Formula, Functional, Cell volume (Z = 4) [Å³]
scheelite-type ZrGeO₄, r2SCAN+rVV10, 249.8